First-principles data

ScZrInB3 [P-3m1, #164] was studied in r2SCAN, where its unit cell volume (12 atoms) equals 160.1 Å³.